First-principles data

Formula, Space group, Theory, Result
orthorhombic lithium ditellurite (Li2Te2O5), "Pbcn, orthorhombic", r2SCAN, unit cell volume 509.8 Å³; number of formula units Z 4
β-HfMo2O8, C2/c, r2SCAN, unit cell volume (44 atoms) 568.1 Å³
monoclinic Mn6CoRu, "C2/m, monoclinic", r2SCAN, volume of the conventional unit cell 213.8 Å³; number of formula units Z 2
hexagonal Rb3Co2F9, "P63/mmc, hexagonal", PBE+U, unit cell volume 474.3 Å³; number of formula units Z 2
monoclinic niobium(V) oxide (Nb2O5), "C2/m, monoclinic", MACE-MPA-0 (machine-learned potential), cell volume (Z = 2) 269.1 Å³; volume per atom 19.22 Å³
hexagonal Ti4NbCN4, "P63mc, hexagonal", r2SCAN, cell volume 196.6 Å³; number of atoms in the cell 20
Ca2LaSbO6, P21/c, r2SCANh, cell volume V 278.4 Å³; number of atoms in the cell 20
tetragonal Fr2NaH3, "I4/mmm, tetragonal", LDA+SOC, unit-cell volume 288.1 Å³; number of atoms in the cell 12